* FeIr2Co (space group Pmmn, orthorhombic), (001) in-plane biaxial strain of +2%: DFT (LDA) magnetic moment per atom 0.58 μ_B/atom